First-principles data

When In₂AlNSb₂ (P3m1) (under 2 GPa pressure) is calculated with HSE12s, the volume per atom is 25 Å^3/atom.
We ran HSE06 + spin-orbit coupling on the Ge/In₀.₁₈₇₅Al₀.₀₆₂₅Ga₀.₇₅As heterojunction, coherently strained to (110)-oriented Ge and found that its E_v(Ge) - E_v(In₀.₁₈₇₅Al₀.₀₆₂₅Ga₀.₇₅As) is 0.513 eV, its theoretical energy gap of Ge is 0.716 eV and its theoretical energy gap of In₀.₁₈₇₅Al₀.₀₆₂₅Ga₀.₇₅As is 1.14 eV.
We ran r2SCAN on Ta8NbW2 (C2/m) and found that its elastic constant C46 is -0.7 GPa.
When NiWSb₂ (P6₃/mmc) is calculated with r2SCAN, the elastic tensor component C33 is 226.8 GPa, the elastic tensor component C44 is 112.2 GPa, the ν_H is 0.290, the longitudinal sound velocity v_l (polycrystalline) is 4.597 km/s, the v_t (polycrystal) is 2.499 km/s and the Debye characteristic temperature from elastic data is 312.5 K.
We ran vdW-DF3-opt2 on gamma-GaSe and found that its theoretical density is 4.99 g/cm³ and its energy relative to competing phases is -67 meV per atom. Experimentally, GaSe (phase not stated) has a density of 5.03 g/cm³ (298 K).
When the point defect F_O in Pb₂ZrTiO₆ (R3m) (9b (0.17, 0.83, 0.29)) is calculated with HSE06 (remark: further charges may be stable), the E_ZPL (hole capture, initial charge 0) is 3.10 eV, the structural relaxation energy after a defect of charge 0 captures a hole is 1.05 eV, the average vibrational quantum for hole capture by a center of charge 0 is 80 meV, the classical hole capture barrier from the configuration coordinate diagram (initial charge 0) is 0.99 eV, the photoluminescence peak energy for radiative recombination of a valence-band hole with the defect in charge state 0 is 2.04 eV and the FWHM at 300 K of the luminescence from hole capture by a centre of charge 0 is 0.71 eV.
We ran r2SCAN on Ta₃NbC₄ (Cmmm) and found that its unscreened plasma energy of the conduction electrons is 7.42 eV, its minimum unscreened ħω_p over polarizations is 7.18 eV, its Q_LSP (−ε′/ε″) at 633 nm is 0.89, its fraction of incident sunlight absorbed by an opaque specimen is 32 %, its T_vis of a 10 nm film is 46 % and its ⟨ε_2^inter⟩ (800–2500 nm) is 16.
When TlYS₂ (P6₃/mmc) is calculated with r2SCAN, the volume per atom is 26 Å^3/atom.
When Ti₄O₅ (I4/m) is calculated with r2SCAN+U (remark: In frozen waves, with the same functional and other k-points, the mode nearest to the one at 177 cm⁻¹ lies at 189, so that frequency is doubtful; In frozen waves, with the same functional and other k-points, the mode nearest to the one at 539 cm⁻¹ lies at 515, so that frequency is doubtful), the pressure shift rate of the highest-frequency vibrational mode is 6.5 cm-1/GPa, the Grüneisen parameter γ_i of the highest-wavenumber mode is 2.16, the minimum mode Grüneisen parameter for frequencies at or above 50 cm-1 is -1.02 and the bulk modulus (K) is 179 GPa.
We ran r2SCAN on LaMgCo (P-1) and found that its volume per atom is 23 Å^3/atom.
We ran r2SCAN on CuAlTeSe (110) (I2₁2₁2₁) (outermost layer CuAlTe₂, subsurface CuAlSe₂ and, on the other side, outermost layer CuAlSe₂, subsurface CuAlTe₂) and found that its surface energy γ̄ (mean of top and bottom surfaces) is 0.39 J/m2 and its directionally averaged mean tensile surface stress f is 0.4 N/m.
When Li₂Fe₂O(PO₄)₂F (P1) is calculated with r2SCAN+U, the hole effective mass at 9° from the b axis is 7.0 m_0, the effective hole mass along a direction tilted 23° from the normal to the b–c plane is 8.1 m_0 and the m_h* at 8° from [10−1] is 16 m_0.
We ran r2SCAN on Hf₂Co₃ (Cmce) and found that its number of 5d electrons per hafnium atom in filled states is 3.1, its centre of gravity of the occupied Hf 5d states with respect to the Fermi energy is -2.53 eV, its number of 3d electrons per cobalt atom in filled states is 7.8 and its centre of gravity of the occupied Co 3d states with respect to the Fermi energy is -2.43 eV.
When Ca₃YLu₂Ir₆ (Cmmm) is calculated with PBEsol, the bulk modulus B is 116 GPa.
When Rh₂IrAl₈ (Cm) is calculated with r2SCAN, the ⟨ε_2^inter⟩ (800–2500 nm) is 33.
We ran r2SCAN+rVV10 on 1T-PtTe₂ and found that its CIELAB lightness L* is 84, its a* coordinate in CIELAB color space is -3, its CIELAB b* is 1 and its CIELAB chroma C* is 3.
We ran LDA on Ti₃SiC (Pm-3m) and found that its density of electronic states g(E) within roughly 0.2 eV on either side of the Fermi level is 1.004 states/eV per atom.
We ran r2SCAN+rVV10 on R-3m Y2C(0001) on P63/mmc Ti2AlN(0001) and found that its separation work is 3.06 J/m2, its shortest nearest-neighbour distance across the interface is 3.05 Å and its work function difference (Y₂C minus Ti₂AlN) is -0.821 eV.
We ran r2SCAN on Ba₃Ga₂TiO₈ (P-3m1) and found that its distance to the convex hull is 67 meV per atom, its crystal binding energy relative to isolated atoms is 5.61 eV atom⁻¹ and its theoretical density is 5.82 g/cm³.
We ran r2SCAN+rVV10 on Ca3BN2I3 (R32) and found that its electron density-of-states effective mass is 0.59 m_0, its effective density of states for electrons at T = 300 K is 1.1e+19 per cm³, its energy separation between the two lowest conduction bands is 0.02 eV, its effective mass (holes) is 8.5 m_0, its valence-band density-of-states effective mass is 7.4 m_0 and its VB effective density of states at 300 K is 5e+20 per cm³.
When LiBaMgGaSiN₄ (P4₂) is calculated with r2SCAN+U ΔSCF, scaled to measurement, the estimated lowest 4f→5d absorption energy of Ce³⁺ is 2.35 eV.
We ran r2SCAN on SrPtIn2 (Cmcm) and found that its a-axis resistivity at 300 K is 21 μΩ-cm, its resistivity ρ_b at T = 300 K is 35 μΩ-cm and its ρ_c(300 K) is 16 μΩ-cm.
When Ti₄CoC₂ (Cmcm) is calculated with r2SCAN, the shear modulus is 120 GPa, the Young modulus is 297 GPa, the Poisson's ratio is 0.24, the theoretical density is 5.30 g/cm³, the inverse volume compressibility is 192 GPa and the universal elastic anisotropy index is 0.08.
We ran r2SCAN on Cr₂Ir (Fd-3m) and found that its electric field gradient V_zz at Cr is -6.43 ×10²¹ V/m², its Cr-site field-gradient asymmetry parameter is 0.00, its unsigned quadrupole coupling constant (QCC) of Cr is 23.3 MHz, its max. NQR freq. (Cr) is 11.7 MHz and its electric field gradient V_zz at Ir is 0.00 ×10²¹ V/m².